Computed values

wurtzite silicon carbide; PET-MAD-S 1.6 (machine-learned potential); cell volume V (Z = 2): 41.49 Å³
KAu2P in I-42d; DFT-PBEsol; conventional cell volume: 478.2 Å³; number of atoms in the cell: 16; volume per atom: 29.89 Å³
β-silicon nitride; PET-MAD-S 1.6+D3(BJ) (machine-learned potential); cell volume (Z = 2): 144.3 Å³
Ta3Mn3B2C in P-62m; DFT-PBE; conventional cell volume: 98.28 Å³; number of atoms in the cell: 9
titanium difluoride in Fm-3m; DFT-PBEsol; volume of the conventional unit cell: 132.5 Å³; number of formula units Z: 4
Ni5Cd4Ga in P4/m; DFT-PBE; volume of the conventional unit cell (Z = 1): 148.1 Å³
Cd3HgTe4 in P3m1; PET-OMAD-S (machine-learned potential); unit cell volume: 274.8 Å³; number of formula units Z: 1; volume per atom: 34.36 Å³
Pt9Al2Sn in P-3m1; SCAN+rVV10; volume of the conventional unit cell: 175.8 Å³; number of atoms in the cell: 12
Ti2Cd in I4/mmm; MS0; unit cell volume: 108.5 Å³; number of atoms in the cell: 6
SbNbCl8 in P2; PBE+D3(BJ); volume of the conventional unit cell (10 atoms): 282.3 Å³
PtAu in R-3m; EAM (force field); unit cell volume (hexagonal axes, 6 atoms): 95.73 Å³
Nb7V8AsO32 in P1; r²SCAN+U; cell volume: 510.7 Å³; number of formula units Z: 1